Computed values

CsSb2O4(PO4) (space group No. 12) by r2SCAN -> stiffness coefficient c44 36.5 GPa, stiffness coefficient c55 39.3 GPa, stiffness coefficient c66 39.0 GPa, stiffness coefficient c15 -7.4 GPa, stiffness coefficient c25 -1.8 GPa, stiffness coefficient c35 -1.7 GPa
Cu2GaAlO4 (space group P-3m1) by r2SCAN -> stiffness coefficient c11 286 GPa, stiffness coefficient c12 88.2 GPa, stiffness coefficient c13 101 GPa, stiffness coefficient c33 556 GPa, stiffness coefficient c44 36.5 GPa, stiffness coefficient c14 -0.7 GPa
C18H28N2O2 (space group No. 2) by r2SCAN+rVV10 -> stiffness coefficient c11 19.1 GPa, stiffness coefficient c12 11.4 GPa, stiffness coefficient c13 9.4 GPa, stiffness coefficient c22 17.9 GPa, stiffness coefficient c23 10.2 GPa, stiffness coefficient c33 21.2 GPa
ordered LaSn0.5Ge0.5 (space group No. 11) by r2SCAN -> stiffness coefficient c46 15.4 GPa
La5Fe2Bi (space group No. 69) by r2SCAN -> stiffness coefficient c11 57.0 GPa, stiffness coefficient c12 24.3 GPa, stiffness coefficient c13 34.3 GPa, stiffness coefficient c22 89.1 GPa, stiffness coefficient c23 28.9 GPa, stiffness coefficient c33 43.9 GPa
Y3Pd3In2Sn (space group No. 38) by r2SCAN -> stiffness coefficient c44 45.9 GPa, stiffness coefficient c55 53.9 GPa, stiffness coefficient c66 51.6 GPa
ZrTeS (space group C2/m) by r2SCAN+rVV10 -> stiffness coefficient c44 32.6 GPa, stiffness coefficient c55 16.4 GPa, stiffness coefficient c66 15.9 GPa, stiffness coefficient c15 0.3 GPa, stiffness coefficient c25 -5.3 GPa, stiffness coefficient c35 -22.2 GPa
CoCr4Te8 (space group No. 164) by r2SCAN -> stiffness coefficient c11 82.8 GPa, stiffness coefficient c12 32.5 GPa, stiffness coefficient c13 30.4 GPa, stiffness coefficient c33 50.4 GPa, stiffness coefficient c44 29.5 GPa, stiffness coefficient c14 5.7 GPa
Sr6PN2F3 (space group C2/m) by r2SCAN -> stiffness coefficient c46 -15.2 GPa
TaNiSi (space group No. 62) by r2SCAN -> stiffness coefficient c44 151 GPa, stiffness coefficient c55 94.7 GPa, stiffness coefficient c66 106 GPa
SnHPO3 (tin(II) phosphite) (space group No. 9) by r2SCAN+rVV10 -> stiffness coefficient c44 20.2 GPa, stiffness coefficient c55 22.7 GPa, stiffness coefficient c66 22.8 GPa, stiffness coefficient c15 -19.4 GPa, stiffness coefficient c25 -5.0 GPa, stiffness coefficient c35 -14.2 GPa
CaZnZr2N4 (space group No. 63) by r2SCAN -> stiffness coefficient c44 85.0 GPa, stiffness coefficient c55 103 GPa, stiffness coefficient c66 73.8 GPa
EuNi4B (space group No. 191) by r2SCAN -> stiffness coefficient c11 234 GPa, stiffness coefficient c12 100 GPa, stiffness coefficient c13 103 GPa, stiffness coefficient c33 283 GPa, stiffness coefficient c44 68.5 GPa
AgGa14Al (space group No. 123) by r2SCAN -> stiffness coefficient c11 75.6 GPa, stiffness coefficient c12 53.8 GPa, stiffness coefficient c13 58.7 GPa, stiffness coefficient c33 69.7 GPa, stiffness coefficient c44 5.1 GPa, stiffness coefficient c66 8.5 GPa
La3Ag2Au4 (space group No. 12) by r2SCAN -> stiffness coefficient c11 91.9 GPa, stiffness coefficient c12 85.1 GPa, stiffness coefficient c13 57.3 GPa, stiffness coefficient c22 128 GPa, stiffness coefficient c23 76.5 GPa, stiffness coefficient c33 92.6 GPa
CuFeV4O12 (space group No. 5) by r2SCAN+U and HSE06 -> stiffness coefficient c44 27.2 GPa, stiffness coefficient c55 32.2 GPa, stiffness coefficient c66 37.0 GPa, stiffness coefficient c15 0.6 GPa, stiffness coefficient c25 -3.8 GPa, stiffness coefficient c35 -4.2 GPa
Nb3Pt2N (space group P4132) by r2SCAN -> stiffness coefficient c11 388 GPa, stiffness coefficient c12 209 GPa, stiffness coefficient c44 111 GPa
Gd3ONTe2 (space group No. 62) by r2SCAN -> stiffness coefficient c11 101 GPa, stiffness coefficient c12 43.7 GPa, stiffness coefficient c13 40.0 GPa, stiffness coefficient c22 128 GPa, stiffness coefficient c23 34.0 GPa, stiffness coefficient c33 108 GPa
Re3Se4Cl (space group No. 2) by r2SCAN+rVV10 -> stiffness coefficient c45 -3.1 GPa, stiffness coefficient c46 -0.9 GPa, stiffness coefficient c56 -3.7 GPa
Y3MgAgAu2In2 (space group No. 38) by r2SCAN -> stiffness coefficient c11 103 GPa, stiffness coefficient c12 74.3 GPa, stiffness coefficient c13 63.6 GPa, stiffness coefficient c22 127 GPa, stiffness coefficient c23 52.9 GPa, stiffness coefficient c33 134 GPa
Sr2Pt2Sn (space group No. 15) by r2SCAN -> stiffness coefficient c11 118 GPa, stiffness coefficient c12 47.7 GPa, stiffness coefficient c13 56.9 GPa, stiffness coefficient c22 101 GPa, stiffness coefficient c23 50.9 GPa, stiffness coefficient c33 116 GPa
Nb6FeNi (space group No. 200) by r2SCAN -> stiffness coefficient c11 342 GPa, stiffness coefficient c12 101 GPa, stiffness coefficient c44 59.6 GPa
CuGeF6 (space group No. 2) by r2SCAN -> stiffness coefficient c24 -11.1 GPa, stiffness coefficient c25 5.9 GPa, stiffness coefficient c26 -3.9 GPa, stiffness coefficient c34 18.9 GPa, stiffness coefficient c35 -8.1 GPa, stiffness coefficient c36 -3.8 GPa
Ba2SrYO4 (space group No. 10) by r2SCAN -> stiffness coefficient c46 3.0 GPa
Ag3Au3In (space group P63/m) by r2SCAN -> stiffness coefficient c11 162 GPa, stiffness coefficient c12 107 GPa, stiffness coefficient c13 85.9 GPa, stiffness coefficient c33 168 GPa, stiffness coefficient c44 20.9 GPa
Sc3CoPd2 (space group No. 123) by r2SCAN -> stiffness coefficient c11 170 GPa, stiffness coefficient c12 85.0 GPa, stiffness coefficient c13 79.8 GPa, stiffness coefficient c33 193 GPa, stiffness coefficient c44 49.9 GPa, stiffness coefficient c66 51.6 GPa
Ca2Cu7Al3 (space group No. 10) by r2SCAN -> stiffness coefficient c44 46.0 GPa, stiffness coefficient c55 41.8 GPa, stiffness coefficient c66 58.0 GPa, stiffness coefficient c15 -2.6 GPa, stiffness coefficient c25 4.6 GPa, stiffness coefficient c35 -4.2 GPa
ordered Sr1.5Ca1.5Ag2 (space group No. 38) by r2SCAN -> stiffness coefficient c44 11.9 GPa, stiffness coefficient c55 16.5 GPa, stiffness coefficient c66 17.0 GPa
ZrGaSi (space group No. 63) by r2SCAN -> stiffness coefficient c44 80.6 GPa, stiffness coefficient c55 131 GPa, stiffness coefficient c66 90.7 GPa
ordered TiIn0.2Al0.8 (space group No. 123) by r2SCAN -> stiffness coefficient c11 210 GPa, stiffness coefficient c12 59.5 GPa, stiffness coefficient c13 89.2 GPa, stiffness coefficient c33 167 GPa, stiffness coefficient c44 110 GPa, stiffness coefficient c66 47.3 GPa
VBSe3 (space group No. 148) by r2SCAN+rVV10 -> stiffness coefficient c15 5.5 GPa
ScCrRh6 (space group No. 123) by r2SCAN -> stiffness coefficient c11 381 GPa, stiffness coefficient c12 102 GPa, stiffness coefficient c13 169 GPa, stiffness coefficient c33 322 GPa, stiffness coefficient c44 157 GPa, stiffness coefficient c66 81.3 GPa